Simulation summary

Ti₆WAl₅ (Cmmm) / DFT-r2SCAN / interband contribution to ε_2 at 3 eV 16 / interband contribution to ε_2 at 5 eV 8.2
orthorhombic FeS₂ / r2SCAN + SOC (remark: The undoped crystal's own electrons and holes change the coefficient by 10 μV/K or more up to 10¹⁸ per cm³ at 900 K, and the second set's often at heavier doping and lower temperature too. Those values hang on the gap, and on giving electrons and holes the same relaxation time. r2SCAN usually makes a gap too narrow. HSE06 gives these bands a gap of 2.23 eV) / Seebeck coefficient S_a of the undoped material at 900 K -174 uV/K / intrinsic Seebeck coefficient along the b axis at 600 K -226 uV/K / intrinsic Seebeck coefficient along the b axis at 900 K -242 uV/K / c-axis Seebeck coefficient α_c (undoped, T = 600 K) -235 uV/K / c-axis Seebeck coefficient α_c (undoped, T = 900 K) -171 uV/K
InCr(BO3)2 (R-3) / r2SCAN + SOC / μ_orb of Cr (spins ∥ c) -0.025 μ_B / local orbital moment on Cr for spin quantisation along the a axis -0.027 μ_B
Ge₂Bi₂S₂Te₃ (R3m), neutral antisite sulfur on the tellurium sublattice (next to 6 Bi), supercell size: 36 atoms / DD-PBE0 / theoretical largest gap near E_F 0.419 eV / theoretical energy separation between the highest filled and lowest empty states 0.419 eV
K₃IrF₆ (P2₁/c) / DFT-r2SCAN / m_e* along b 4.9 mₑ / electron effective mass along [100] 6.0 mₑ / out-of-plane (⊥ ab) electron effective mass m* 16 mₑ
orthorhombic SrCuO₂, under biaxial strain of -3% in the (010) plane, other dimensions fixed / DFT-r2SCAN (remark: doubtful: a missing or small moment may come from starting with too little spin, or none) / near-Fermi-level density of states (DOS, window half-width ≈ 0.2 eV) 0.167 states/eV per atom
ordered In₀.₇₅Ga₀.₂₅P₀.₇₅As₀.₂₅ (Cm) / DFT-r2SCAN / lowest ω_opt(Γ) (< 0 if imaginary) 51.28 cm-1
Na2CrPuS4 (P2/m) / DFT-r2SCAN / Fermi-level density of states 0.053 per eV per atom
Ir2CoGa (Fm-3m) / r2SCAN + SOC / spin-only magnetisation 0.57 T
Zn₄InP₅ (Cmc2₁) / r2SCAN+rVV10 / mass per unit volume 4.81 g/cm^3 / energy relative to competing phases 76 meV per atom / cohesive energy E_c 2.93 eV atom⁻¹
CuAl₃PN₅(10-2) surface (P2₁) / r2SCAN+rVV10 / surface ionisation energy 4.37 eV
ordered Cs₀.₅Rb₀.₅InBr₂ (P1) / DFT-PBEsol / E_form -1.28 eV atom⁻¹
SrHfN₂ (P4/nmm), calculated at 300 K / DFT-r2SCAN / cubic force at classical thermal amplitudes (% of harmonic) 13 / percent 4-phonon contribution to τ⁻¹ of heat-carrying phonons 16 / tunnelling contribution as a percentage of thermal conductivity 3
Ba₂MgRh (R3m) / r2SCAN+rVV10 / E_exf 29.4 meV/Å^2 / layer exfoliation energy (ΔE_exf) 134 meV per atom / monolayer DOS at E_F 0.67 per eV per atom / monolayer WF 2.71 eV / layer height h from lowest to highest nucleus 4.26 Å
C₁₀H₁₄MnO₉ (P-1) / r2SCAN+rVV10 / H–O nearest-neighbor distance 0.97 Å / H–C nearest-neighbor distance 1.08 Å / C–O nearest-neighbor distance 1.25 Å / Mn–O nearest-neighbor distance 2.12 Å
α-NaFeO2-type KBiS₂, nickel atom occupying a bismuth lattice site / DFT-HSE06 / (2+/3+) CTL above the VBM 0.02 eV / (2+/3+) CTL below the CBM 2.12 eV / (-/2+) CTL above the VBM 0.66 eV / (-/2+) CTL below the CBM 1.48 eV